Calculated properties

TmCo4B4 (space group P42/nmc) by r2SCAN meta-GGA (remark: metallic, and in good metals electrons carry most of the heat) → B/G ratio 2.04, longitudinal acoustic velocity 6.75 km s⁻¹, v_t 3.68 km s⁻¹, Debye velocity 4.10 km s⁻¹, Debye temperature 578 K, minimum lattice contribution to the thermal conductivity 1.8 W m-1 K-1
calcium pyrovanadate (space group C2/m) by r2SCAN meta-GGA → mass density 2.996 g/cm^3, mean nearest-neighbour distance 1.820 Å, cell parameter a 7.234 Å, length of lattice vector c 4.965 Å, angle β between the conventional lattice vectors a and c 102.2 degrees, mean distance between the calcium site and the 6 closest atoms 2.365 Å
GeSb4S7 (space group P21/m) by r²SCAN + SOC (remark: The undoped crystal's own electrons and holes change the coefficient by 10 μV/K or more up to 10¹⁸ per cm³ at 900 K, and the second set's often at heavier doping and lower temperature too. Those values hang on the gap, and on giving electrons and holes the same relaxation time. r2SCAN usually makes a gap too narrow. HSE06 gives these bands a gap of 1.58 eV) → intrinsic carrier density at 600 K 6.3e+14 per cm³, intrinsic carrier density at 900 K 6.9e+16 per cm³
KCd2BO3BrCl (space group R3) by Hartree-Fock (remark: without LO-TO splitting) → highest phonon wavenumber at q = 0 (without LO–TO splitting) 1325 1/cm
YPd4Au3 (space group Pmma), Ag_Au center (site 2 of 3), 1 in 12 by HSE06 hybrid DFT → electronic DOS in a window of about ±0.4 eV centered on the Fermi energy 0.245 states/eV per atom
Cd3Se2S (space group Cc), conduction electrons by r²SCAN + SOC → maximum power factor divided by relaxation time at 300 K 1.3 ×10¹⁰ W/(m K² s), maximum power factor divided by relaxation time at 600 K 3.7 ×10¹⁰ W/(m K² s), maximum power factor divided by relaxation time at 900 K 6.6 ×10¹⁰ W/(m K² s)
TiReO4(11-1) slab (space group P2/c) by r²SCAN+rVV10 → E_surf 1.52 J/m^2
MgZnTe2 (space group P-4m2) by DD-r²SCANH with spin-orbit coupling → DD-r2SCANH minimum direct gap minus fundamental gap 0.00 eV
Ba2BiInSe5 (space group Cmc21), Sn_Bi center by r²SCAN+rVV10 with HSE06 band edges → (+1/0) thermodynamic transition level above the valence band edge 0.95 eV, (+1/0) thermodynamic transition level below the conduction band edge 0.83 eV, (0/-1) thermodynamic transition level above the valence band edge 0.98 eV, (0/-1) thermodynamic transition level below the conduction band edge 0.80 eV
BiScSe3 (space group P21/m) by r²SCAN+rVV10 → conduction-band effective mass 0.67 m0
InSbS4(101) slab (space group P2/m), a half layer of S termination above In and, on the other side, a half layer of S termination above S and Sb by r²SCAN+rVV10 → mean E_surf 0.40 J/m^2, average isotropic surface stress (positive = tensile) -0.1 N/m
Zr3Ni2PdAl3 (space group P-62m) by r2SCAN meta-GGA → bulk elastic modulus 147 GPa
AgIn5 (space group P4/mmm), Cd_In center (site 3 of 3), 1 in 20 by HSE12s → electronic DOS in a window of about ±0.4 eV centered on the Fermi energy 0.395 states/eV per atom
Zn4TeSe3 (space group R3m), electrons by HSE06 + SOC → S (900 K, doping 1e+18 cm⁻³) -387 μV K⁻¹, S (900 K, doping 1e+19 cm⁻³) -200 μV K⁻¹, S (900 K, doping 1e+20 cm⁻³) -69 μV K⁻¹
zinc-blende AlAs (space group F-43m), +3% uniaxial strain along [110], other dimensions held by AK13 → relative permittivity ε_r (electronic contribution, averaged over directions) 7.448, long-wavelength index of refraction (isotropic average) 2.729; vs experimental value: unstrained AlAs (F-43m): refractive index = 2.98 (at 870 nm); unstrained AlAs (zincblende, F-43m): electronic permittivity = 8.16
Li2SrSnO4 (space group I-42m) by r2SCAN meta-GGA → energy above the convex hull 48 meV atom⁻¹, crystal binding energy relative to isolated atoms 4.71 eV per atom, mass density 4.65 g/cm^3, formation energy per atom including spin-orbit coupling -2.257 eV per atom